Computed values

| crystal | symmetry | theory | result |
|---|---|---|---|
| GdIr3O6 | No. 12 | r²SCAN | unit cell volume 258.2 Å³; number of formula units Z 2; volume per atom 12.91 Å³ |
| Tb2Mn12P7 | No. 174 | GGA-PBE | unit cell volume (21 atoms) 269.4 Å³ |
| SrMg2Sb2 | No. 164 | r2SCAN+rVV10 | unit cell volume 150.1 Å³; number of formula units Z 1 |
| HfTiVInC | Pmmm | SevenNet-0 (machine-learned potential) | unit cell volume 77.72 Å³; number of atoms in the cell 5 |
| YScInN3 | No. 44 | PET-OMat-S (machine-learned potential) | unit cell volume (12 atoms) 157.6 Å³ |
| CsRbSnBr6 | No. 216 | r2SCAN+D3(BJ) | unit cell volume (Z = 4) 1236 Å³ |
| inverse spinel magnesium orthostannate | No. 74 | r²SCAN | unit cell volume 323.1 Å³; number of formula units Z 4 |
| TiW2NbO8 | Pmmm | r²SCAN | unit cell volume 134.2 Å³; number of formula units Z 1 |
| SiAsSe | No. 10 | r2SCAN+rVV10 | unit cell volume 152.8 Å³; number of formula units Z 2; volume per atom 25.46 Å³ |
| Tl3FeCl5 | No. 140 | r²SCAN | unit cell volume (Z = 4) 1026 Å³ |
| LaMg4Pd2Pt2 | No. 139 | GGA-PBEsol | unit cell volume (18 atoms) 332.6 Å³ |
| Mg4SiGeSe8 | F-43m | r²SCAN | unit cell volume 1263 Å³; number of atoms in the cell 56 |